Computed values

| Formula | Symmetry | Theory | Result |
|---|---|---|---|
| Ge6Ir7Mn4 | Im-3m | PBE | conventional cell volume (Z = 2) 524.3 Å³ |
| Ir2Mg4Sc3Y | Amm2 | AM05 | unit-cell volume 422.3 Å³; number of formula units Z 2 |
| Cd2Ta2O7 | C2/m | PBEsol | unit cell volume 337.9 Å³; number of atoms in the cell 22 |
| H2O4SiYb | P21/c | r2SCAN+rVV10 | volume of the conventional unit cell (32 atoms) 342.4 Å³ |
| C3Ge3PbSi5 | P3m1 | PBEsol | unit cell volume (12 atoms) 185.6 Å³ |
| AuBa2Li7 | R-3m | r2SCAN+rVV10 | unit cell volume (hexagonal axes, Z = 6) 1685 Å³ |
| Mo5W3 | Cmmm | PBEsol | conventional cell volume 247.3 Å³; number of formula units Z 2 |
| Rb2Ag2GeSe4 | Ibam | r2SCAN+rVV10 | cell volume V 992.9 Å³; number of formula units Z 4; volume per atom 27.58 Å³ |